First-principles data

Mg0.75Cd0.25S/ZnSe interface (substrate: GaAs(001)) by HSE06+SOC → conduction band offset E_c(ZnSe) − E_c(Mg0.75Cd0.25S) -0.112 eV, valence band offset E_v(Mg0.75Cd0.25S) − E_v(ZnSe) -1.27 eV, calculated energy gap of Mg0.75Cd0.25S 3.71 eV, calculated energy gap of ZnSe 2.32 eV
MnSrBaTe3 [Cmcm] by r²SCAN → mean-field estimate of the ordering temperature 127 K, Weiss constant θ -156 K, magnon bandwidth 15 meV, max. magnon speed 10 km/s
MgCa2Si2 [P4/mbm] by r²SCAN → imaginary part of the interband dielectric function at 3 eV 14, imaginary part of the interband dielectric function at 5 eV 5.4
cubic GaFeMn2 by r²SCAN (remark: doubtful) → G_Hill 52.57 GPa, E_VRH 129.0 GPa, C11 93.71 GPa, C12 71.22 GPa, C44 126.4 GPa, Poisson's ratio (Voigt–Reuss–Hill average) 0.227